First-principles data

dehydroxylated pyrophyllite (Al2Si4O11) (space group P-1, #2), P_Si defect, site 2i at 0.23 0.51 0.7, in the growth that favours it most by r2SCAN+rVV10 with HSE06 band edges -> defect formation energy ΔH_D,q (q = +1, E_F = E_V) -1.76 eV, defect formation energy ΔH_D,q (q = 0, E_F = E_V) 3.00 eV, defect formation energy ΔH_D,q (q = -1, E_F = E_V) 7.24 eV
Cs1 O8 P2 Sb1 (space group P-3, #147), Vac_O defect, site 2d at 1/3 2/3 0.15, in the growth that favours it most by r2SCAN with HSE06 band edges (remark: further charges may be stable) -> defect formation energy ΔH_D,q (q = +1, E_F = E_V) -0.05 eV, defect formation energy ΔH_D,q (q = 0, E_F = E_V) 2.19 eV
As2 Ca1 Ga2 (space group R-3m, #166), N_As defect, in the growth that favours it most by r2SCAN with HSE06 band edges (remark: further charges may be stable) -> defect formation energy ΔH_D,q (q = 0, E_F = E_V) 1.66 eV, defect formation energy ΔH_D,q (q = -2, E_F = E_V) 2.09 eV, defect formation energy ΔH_D,q (q = -4, E_F = E_V) 3.09 eV
Dy2 O1 S2 (space group Pnma, #62), S_i defect, in the growth that favours it most by r2SCAN with HSE06 band edges -> defect formation energy ΔH_D,q (q = +2, E_F = E_V) 0.20 eV, defect formation energy ΔH_D,q (q = +1, E_F = E_V) 0.82 eV, defect formation energy ΔH_D,q (q = 0, E_F = E_V) 0.98 eV, defect formation energy ΔH_D,q (q = -2, E_F = E_V) 5.70 eV
Ba3 P6 Si4 (space group P2_1/m, #11), Vac_Ba defect, site 2e at 0.91 0.25 0.64, in the growth that favours it most by r2SCAN with HSE06 band edges (remark: further charges may be stable) -> defect formation energy ΔH_D,q (q = -2, E_F = E_V) 2.00 eV
B2 Bi1 Lu1 O6 (space group R-3, #148), Pb_Bi defect, in the growth that favours it most by r2SCAN with HSE06 band edges -> defect formation energy ΔH_D,q (q = 0, E_F = E_V) 0.90 eV, defect formation energy ΔH_D,q (q = -1, E_F = E_V) 2.38 eV
H1 I1 O1 Pb1 (space group Pnma, #62), Vac_H defect, in equilibrium with the phases into which the crystal would decompose by r2SCAN with HSE06 band edges (remark: further charges may be stable) -> defect formation energy ΔH_D,q (q = -1, E_F = E_V) 2.23 eV
B1 Bi1 O3 (space group P2_1/c, #14), Be_B defect, in the growth that favours it most by r2SCAN with HSE06 band edges (remark: further charges may be stable) -> defect formation energy ΔH_D,q (q = +1, E_F = E_V) 2.79 eV, defect formation energy ΔH_D,q (q = 0, E_F = E_V) 1.99 eV, defect formation energy ΔH_D,q (q = -1, E_F = E_V) 2.38 eV
Al1 Ba2 Se5 Y1 (space group P-1, #2), H_i defect, in the growth that favours it most by r2SCAN+rVV10 with HSE06 band edges -> defect formation energy ΔH_D,q (q = +1, E_F = E_V) 0.17 eV, defect formation energy ΔH_D,q (q = -1, E_F = E_V) 3.57 eV
zincite (ZnO), Na_i defect, in the growth that favours it most by r2SCAN with HSE06 band edges -> defect formation energy ΔH_D,q (q = +1, E_F = E_V) -0.75 eV, defect formation energy ΔH_D,q (q = 0, E_F = E_V) 1.74 eV
Ge2 Se1 Te1 (space group R3m, #160), Vac_Se defect, in the growth that favours it most by r2SCAN+rVV10 with HSE06 band edges (remark: further charges may be stable) -> defect formation energy ΔH_D,q (q = +2, E_F = E_V) 2.07 eV, defect formation energy ΔH_D,q (q = 0, E_F = E_V) 1.83 eV, defect formation energy ΔH_D,q (q = -1, E_F = E_V) 1.84 eV, defect formation energy ΔH_D,q (q = -2, E_F = E_V) 1.88 eV
Al2 O3 (space group Pbcn, #60), Ga_Al defect, in the growth that favours it most by r2SCAN with HSE06 band edges -> defect formation energy ΔH_D,q (q = -1, E_F = E_V) 7.86 eV, defect formation energy ΔH_D,q (q = -2, E_F = E_V) 14.98 eV